Computed values

Sr2CoTeO6 [P21/c] was studied in r²SCAN+U, where its abs(C_Q) for Co equals 88.5 MHz, its highest zero-field quadrupole resonance frequency of the Co nuclei equals 18.9 MHz, its zz component of the Te electric-field-gradient tensor in its principal axis system equals 0.34 ×10²¹ V/m² and its EFG asymmetry parameter η at the Te site equals 0.22.

orthorhombic SrGeOS2 [P212121] (300 K) was studied in DFT (r2SCAN), where its third-order anharmonic force in classically sampled thermal configurations as a percent of the harmonic force equals 17, its four-phonon scattering as a percentage of all scattering of heat-carrying phonons equals 9 and its wave-like tunneling share of κ_L in percent equals 13.